orthorhombic InZnY4O (space group #63) by r2SCAN -> volume of the conventional unit cell (Z = 4) 672.3 Å³, volume per atom 24.01 Å³
trigonal AlYScN3 (space group #156) by r2SCAN -> cell volume V 68.53 Å³, number of atoms in the cell 6
tetragonal GaFeRh2 (space group #123) by r2SCAN -> unit cell volume (4 atoms) 53.72 Å³, volume per atom 13.43 Å³
trigonal MnCr2 (space group #164) by MACE-MPA-0 (machine-learned potential) -> unit-cell volume (3 atoms) 34.86 Å³, volume per atom 11.62 Å³
RbKTl2Ag4Te4 (space group C2/m) by SevenNet-l3i5 (machine-learned potential) -> unit cell volume 781.6 Å³, number of atoms in the cell 24
orthorhombic NaH2AlCO5 (space group #74) by PET-OMat-S (machine-learned potential) -> unit cell volume (Z = 4) 404.7 Å³
rhombohedral Al4PtCeGe2 (space group #166) by r2SCAN -> cell volume (hexagonal axes, 24 atoms) 485.3 Å³
monoclinic Ga4In2Te5Se (space group #8) by HSE06+D3 -> unit-cell volume 759.2 Å³, number of formula units Z 2
rhombohedral ZrHf2CN (space group #160) by PET-MAD-S 1.6 (machine-learned potential) -> volume of the unit cell (hexagonal axes, 15 atoms) 220.9 Å³, volume per atom 14.73 Å³
Na6CTe (space group P-6m2) by PBEsol -> unit cell volume (Z = 1) 200.2 Å³
TiO2 (space group P63/mmc) by LAK -> unit cell volume 297.3 Å³, number of atoms in the cell 12
cubic Na6Zn3As4O16 (space group #220) by r2SCAN -> cell volume V (Z = 4) 1755 Å³
Na2Au (space group I4/mcm) by LDA -> volume of the conventional unit cell 278.1 Å³, number of atoms in the cell 12
rhombohedral NaOH (space group #160) by SevenNet-l3i5 (machine-learned potential) -> volume of the conventional unit cell (hexagonal axes) 95.18 Å³, number of atoms in the cell 9
orthorhombic Al4Cu2Ni (space group #65) by BEEF-vdW -> cell volume (Z = 2) 198.3 Å³
triclinic MnCu6La4S10 (space group #2) by r2SCAN+rVV10 -> unit-cell volume 400.7 Å³, number of formula units Z 1
hexagonal LaHTe (space group #194) by r2SCAN+rVV10 -> cell volume 136.3 Å³, number of formula units Z 2, volume per atom 22.72 Å³
tetragonal Co2B (space group #140) by SevenNet-0 (machine-learned potential) -> conventional cell volume 104.2 Å³, number of atoms in the cell 12, volume per atom 8.686 Å³
rock-salt SrO (space group Fm-3m) by rigid-ion Morse (force field) -> conventional cell volume (Z = 4) 136.2 Å³
tetragonal Mn3U2Si5 (space group #128) by r2SCAN -> conventional cell volume 617.6 Å³, number of formula units Z 4
In3PSb2 (space group I-4m2) by PBE -> unit cell volume 395.1 Å³, number of atoms in the cell 12
monoclinic CrCa2NaCl8 (space group #10) by r2SCAN+U+rVV10 -> unit cell volume (12 atoms) 296.5 Å³
LiYZn6P5 (space group I4mm) by PBE -> unit cell volume 488.7 Å³, number of atoms in the cell 26, volume per atom 18.79 Å³
orthorhombic MgIr3 (space group #65) by r2SCAN -> conventional cell volume 115.3 Å³, number of atoms in the cell 8